With SevenNet-l3i5 (machine-learned potential), we obtain for TiNi5 (space group Cmmm) a cell volume (Z = 2) of 136.7 Å³.

Calculations on HfNbV4 (space group R-3m) with PW91 yield a cell volume (hexagonal axes) of 569.5 Å³, a number of atoms in the cell of 36 and a volume per atom of 15.82 Å³.

With r²SCAN, we obtain for Mn5As2Se2 (space group Pccm, no. 49) a cell volume (18 atoms) of 404.8 Å³.

Calculations on lutetium hafnium titanium nitride (LuHfTi2N4) (space group P2/m, no. 10) with r²SCAN yield a cell volume of 87.19 Å³ and a number of formula units Z of 1.

Calculations on CsCl-type TmCd (space group Pm-3m, no. 221) with LDA yield a cell volume (Z = 1) of 45.88 Å³ and a volume per atom of 22.94 Å³.

Calculations on Ru2CoNiAl4 intermetallic (space group P4mm, no. 99) with r²SCAN yield a cell volume (8 atoms) of 99.68 Å³.

With rigid-ion Morse (force field), we obtain for lithium chromite (space group C2/m, no. 12) (remark: doubtful: it relaxed to a cell whose proportions differ from the given one's by over 8%) a cell volume of 70.35 Å³, a number of formula units Z of 2 and a volume per atom of 8.794 Å³.

Calculations on NbTiMo4 intermetallic (space group Cmm2, no. 35) with GGA-PBEsol yield a cell volume of 188.1 Å³ and a number of atoms in the cell of 12.

With SevenNet-l3i5 (machine-learned potential), we obtain for CSiO4 (space group I41md, no. 109) a cell volume of 234.4 Å³, a number of atoms in the cell of 24 and a volume per atom of 9.768 Å³.

With r²SCAN+rVV10, we obtain for Cd2ZnTeO6 (space group P21/c) a cell volume of 229.2 Å³ and a number of formula units Z of 2.

With GGA-PBEsol, we obtain for Ga3NO3 (space group R-3m, no. 166) a cell volume (hexagonal axes, Z = 6) of 432.4 Å³ and a volume per atom of 10.29 Å³.

Calculations on Sn2SeTe (space group Cm, no. 8) with r²SCAN+rVV10 yield a cell volume of 240.0 Å³ and a number of formula units Z of 2.

Calculations on manganese iron fluoride (MnFeF5) (space group C2/c, no. 15) with HSE06 yield a cell volume (28 atoms) of 372.7 Å³.

With MACE-MPA-0 (machine-learned potential), we obtain for CoTc3 intermetallic (space group Pm-3m, no. 221) a cell volume (4 atoms) of 53.99 Å³ and a volume per atom of 13.50 Å³.

With vdW-DF-cx, we obtain for SnAsS3 (space group C2/m, no. 12) a cell volume (20 atoms) of 476.5 Å³.

With HSE06, we obtain for Y3Ag2Ga (space group C2/m) a cell volume of 286.2 Å³ and a number of atoms in the cell of 12.